Calculations on rhombohedral Sb2S2Se (R-3m, No. 166) with rVV10 yield a unit cell volume (hexagonal axes, Z = 3) of 392.8 Å³ and a volume per atom of 26.19 Å³.
Calculations on orthorhombic Gd2Au3In5 (Cmc2_1, No. 36) with r2SCAN yield a unit cell volume of 914.0 Å³ and a number of atoms in the cell of 40.
Calculations on tetragonal TiPd5Zn (P4/mmm, No. 123) with PET-OMat-S (machine-learned potential) yield a unit cell volume (Z = 1) of 111.6 Å³.
With r2SCAN+rVV10, we obtain for ThSiTe (I4/mmm) a unit cell volume (Z = 4) of 318.7 Å³.
With PBEsol, we obtain for tetragonal Ru2CoAl3 (P4/mmm, No. 123) a unit cell volume (Z = 1) of 75.66 Å³.
Calculations on trigonal In2Al4AsSb5 (P3m1, No. 156) with r2SCAN+SOC yield a unit cell volume of 361.5 Å³, a number of formula units Z of 1 and a volume per atom of 30.13 Å³.
Calculations on ZrO2 (P21/m) with r2SCAN+rVV10 yield a unit cell volume of 70.26 Å³ and a number of atoms in the cell of 6.
Calculations on tetragonal BaMg2AuCd (I4mm, No. 107) with HSEsol+SOC yield a unit cell volume of 266.1 Å³ and a number of formula units Z of 2.